ZrTa(PO4)3 (space group R3c) | r2SCAN shifted to the HSE06 gap | RI (long-wavelength limit): 1.69 | ion-clamped dielectric constant: 2.84 | index of refraction at 589 nm: 1.71 | Δn(λ → ∞): 0.009 | double refraction for 589 nm light: 0.010 | Abbe's number: 38